Q: What does r2SCAN shifted to the HSE06 gap give for Li2HfSe2S in No. 71?
A: The calculated onset above band gap is 0.38 eV, the onset of direct absorption at 10 per μm is 2.26 eV and the efficiency of an ideal solar cell 0.5 μm thick by direct absorption is 17.9 %.

Q: What does r2SCAN shifted to the HSE06 gap give for ThCr2Si2-type TlCo2Se2 in No. 139?
A: The calculated onset above band gap is 0.24 eV, the onset of direct absorption at 10 per μm is 1.47 eV, the direct absorption at 589 nm is 47 per μm and the efficiency of an ideal solar cell 0.5 μm thick by direct absorption is 24.3 %.